Crystal  Space group  Method  Remark  Result
intermetallic Y$_{2}$ZnGa$_{3}$  P3m1, no. 156  DFT (r2SCAN)  -  abs. cross section per particle volume (small sphere in water, 400–700 nm) 14 μm²/μm³; abs. cross section per particle volume (small sphere in water, 700–1350 nm) 6.2 μm²/μm³
LiNbO3-type ZnTiO$_{3}$  -  DFT (r2SCAN)  -  α$_{h}$ 3.27; hole polaron binding energy 273 meV; polaron-renormalized hole effective mass 5.6 m_e; average longitudinal optical (LO) phonon energy 80 meV
ordered Ba$_{0.5}$Ca$_{2.5}$Mg$_{2}$  P4/mmm, no. 123  DFT (r2SCAN)  -  Ba 5p electron count per atom (filled states) 6.0; Ba 5p-band center vs. E$_{F}$ (occupied states) -14.48 eV
P3$_{1}$21 AlPO$_{4}$(10$\bar{1}$0) deposited on P3$_{2}$21 SiO$_{2}$(10$\bar{1}$0)  -  r2SCAN+rVV10  -  shortest nearest-neighbour distance across the interface 1.67 Å
bismuth tin sulfide (Bi$_{2}$Sn$_{2}$S$_{5}$)  P$\bar{3}$m1, no. 164  r2SCAN+rVV10  -  computed band gap E$_{g}$ 0.51 eV
ordered AlP$_{0.4}$As$_{0.6}$  R3m, no. 160  DFT (r2SCAN)  -  CBM effective mass 0.32 m_e
CeCd(PO$_{4}$)$_{2}$  I$\bar{4}$m2, no. 119  DFT (r2SCAN)  -  closest P–O contact distance 1.54 Å; closest Ce–O contact distance 2.32 Å; closest Cd–O contact distance 2.34 Å
Be$_{2}$SnGeAs$_{4}$  I$\bar{4}$, no. 82  DFT (r2SCAN)  -  m$_{e}$* in the ab plane 0.28 m_e; effective mass of electrons along the crystallographic c axis 0.88 m_e
hexagonal NbSi$_{2}$  -  DFT (r2SCAN)  -  real permittivity ε′ at 633 nm 21; dielectric loss factor ε″ at 633 nm wavelength 17
potassium beryllium antimonide (KBeSb)  P$\bar{6}$m2, no. 187  DFT (r2SCAN)  -  softest optical mode frequency at q = 0 (negative if unstable) 95.53 cm-1; Tr(κ$_{L}$)/3 at 300 K 8.948 W/m·K; phonon thermal conductivity perpendicular to the c-axis at 300 K 12.37 W/m·K; lattice thermal conductivity parallel to c (300 K) 2.096 W/m·K; isotopically pure lattice thermal conductivity κ$_{pure}$ at 300 K, averaged over x, y and z 9.113 W/m·K
calcium aluminum antimonide (Ca$_{5}$Al$_{2}$Sb$_{6}$)  Pbam, no. 55  r2SCAN+rVV10  -  magnetization M 0.00 μ_B/atom
Sm(HSeO$_{3}$)(SeO$_{3}$)·2H$_{2}$O  P2$_{1}$2$_{1}$2$_{1}$, no. 19  r2SCAN+rVV10  -  effective mass of electrons along the crystallographic a axis 2.2 m_e; effective electron mass in the b direction 2.8 m_e
calcium tantalum niobium oxide (Ca$_{4}$TaNbO$_{9}$)  P3c1, no. 158  MACE-MPA-0 (machine-learned potential)  without LO-TO splitting  ω$_{max}$(Γ) 727 cm-1
cesium lead ruthenium bromide (CsPbRuBr$_{6}$)  C2, no. 5  r2SCAN+rVV10  -  volume magnetization μ$_{0M}$ 0.036 T
PbI$_{2}$/WSi$_{2}$N$_{4}$ bilayer  -  r2SCAN+rVV10 with HSE06 band edges  -  CBM of PbI$_{2}$ relative to WSi$_{2}$N$_{4}$ -1.30 eV
HfZrGe2  R-3m  BEEF-vdW  -  formation energy -0.61 eV atom⁻¹